DFT results

Compound	Symmetry	Theory	Result
CsLaPb2O6	P4/mmm	r2SCAN	conventional cell volume 156.6 Å³; number of formula units Z 1; volume per atom 15.66 Å³
tungsten	-	PBE	conventional cell volume 32.05 Å³; number of atoms in the cell 2
HfFeH3	Cmcm	r2SCAN	conventional cell volume 155.2 Å³; number of formula units Z 4
Sc4Y4As4Bi3Sb	R3m	r2SCAN	conventional cell volume (hexagonal axes) 1226 Å³; number of formula units Z 3; volume per atom 25.55 Å³
BeHF3	Pnma	PBE	conventional cell volume (20 atoms) 192.2 Å³
AlBiO4	P3121	LDA	conventional cell volume (18 atoms) 255.9 Å³
TaWMoC3	P3m1	PBE	conventional cell volume (Z = 1) 64.37 Å³
LiBaPrTeO6	F-43m	SevenNet-l3i5 (machine-learned potential)	conventional cell volume (40 atoms) 525.0 Å³; volume per atom 13.12 Å³